Calculated properties

1. YCo4B4 (P4_2/nmc, no. 137): r²SCAN (remark: the magnetic order is undecided) largest atomic magnetic moment 0.79 Bohr magnetons, spontaneous magnetization 0.00 T, magnitude of the spin polarization at the Fermi level 0.00 %, lowest energy among non-FM spin configurations, referenced to FM -2 meV per magnetic atom
2. Mn3PdS6 (R-3): r²SCAN largest atomic magnetic moment 3.56 Bohr magnetons, spontaneous magnetization 0.00 T, magnitude of the spin polarization at the Fermi level 0.00 %, lowest energy among non-FM spin configurations, referenced to FM -5 meV per magnetic atom
3. Sc3MgSi (P4/nmm, no. 129): r²SCAN (remark: the magnetic order is undecided) largest atomic magnetic moment 0.17 Bohr magnetons, spontaneous magnetization 0.00 T, magnitude of the spin polarization at the Fermi level 0.00 %, lowest energy among non-FM spin configurations, referenced to FM -1 meV per magnetic atom
4. ZnCo2Se4 (P3m1, no. 156): r²SCAN+rVV10 largest atomic magnetic moment 1.84 Bohr magnetons, spontaneous magnetization 0.00 T, magnitude of the spin polarization at the Fermi level 0.00 %, lowest energy among non-FM spin configurations, referenced to FM -76 meV per magnetic atom
5. CoRhBi2 (P-3m1): r²SCAN+rVV10 largest atomic magnetic moment 1.64 Bohr magnetons, spontaneous magnetization 0.24 T, magnitude of the spin polarization at the Fermi level 16 %, lowest energy among non-FM spin configurations, referenced to FM 4 meV per magnetic atom
6. Mg3MnNi2 (Fd-3m): r²SCAN (remark: the magnetic order is undecided) largest atomic magnetic moment 3.39 Bohr magnetons, spontaneous magnetization 0.48 T, magnitude of the spin polarization at the Fermi level 15 %, lowest energy among non-FM spin configurations, referenced to FM 2 meV per magnetic atom
7. Fe3PaO8 (Cm): r²SCAN+U (remark: the magnetic order is undecided) largest atomic magnetic moment 3.89 Bohr magnetons, spontaneous magnetization 0.25 T, magnitude of the spin polarization at the Fermi level 100 %, lowest energy among non-FM spin configurations, referenced to FM -31 meV per magnetic atom
8. TaMoMn3Si (P6_3mc, no. 186): r²SCAN (remark: the magnetic order is undecided) largest atomic magnetic moment 2.01 Bohr magnetons, spontaneous magnetization 0.00 T, magnitude of the spin polarization at the Fermi level 0.00 %, lowest energy among non-FM spin configurations, referenced to FM -38 meV per magnetic atom
9. Cr2IrSe5 (Pm): r²SCAN+rVV10 (remark: the magnetic order is undecided) largest atomic magnetic moment 2.92 Bohr magnetons, spontaneous magnetization 0.00 T, magnitude of the spin polarization at the Fermi level 0.00 %, lowest energy among non-FM spin configurations, referenced to FM -3 meV per magnetic atom
10. Mg32TiRh31Si32 (Cm, no. 8): r²SCAN (remark: the magnetic order is undecided) largest atomic magnetic moment 0.27 Bohr magnetons, spontaneous magnetization 0.00 T, magnitude of the spin polarization at the Fermi level 2 %
11. Fe6CoSi (P4/mmm, no. 123): revTPSS largest atomic magnetic moment 2.42 Bohr magnetons, spontaneous magnetization 1.96 T, magnitude of the spin polarization at the Fermi level 19 %
12. NiPb (P4/nmm, no. 129): r²SCAN (remark: the magnetic order is undecided) largest atomic magnetic moment 0.83 Bohr magnetons, spontaneous magnetization 0.00 T, magnitude of the spin polarization at the Fermi level 0.00 %, lowest energy among non-FM spin configurations, referenced to FM 0.0 meV per magnetic atom